ε-indium(II) selenide by r2SCAN+D4 => volume of the conventional unit cell (Z = 4) 238.5 Å³, volume per atom 29.81 Å³